First-principles data

- Ag2CdP2S6, neutral P_Ag center in a sheet, 33-atom cell: HSE06 (remark: doubtful) ionization potential 5.8 eV
- Pt5GeSi3 [Amm2]: r²SCAN density 13.36 g/cm³, mean distance to the nearest neighbour 2.379 Å, lattice constant a 3.579 Å, lattice constant b 12.92 Å, lattice constant c 6.084 Å, mean distance from the Ge site to its 12 nearest neighbours 2.780 Å